Computed values

Within DFT (r2SCAN), monoclinic Fe$_2$Ba$_2$Si$_2$C (C2/m) is found to have a cell volume (Z = 2) of 303.1 Å³.
orthorhombic ZrHfSi$_2$ (Amm2) was studied in DFT (r2SCAN), where its unit cell volume equals 137.9 Å³, its number of formula units Z equals 2 and its volume per atom equals 17.24 Å³.
orthorhombic Pt$_4$Ti$_4$Ge$_3$Si (Amm2) was studied in DFT (PBEsol), where its conventional cell volume equals 410.7 Å³, its number of formula units Z equals 2 and its volume per atom equals 17.11 Å³.
Within DFT (r2SCAN), rhombohedral Tc$_2$RbCsF$_{12}$ (R$\bar{3}$m) is found to have a volume of the unit cell (hexagonal axes) of 817.4 Å³ and a number of formula units Z of 3.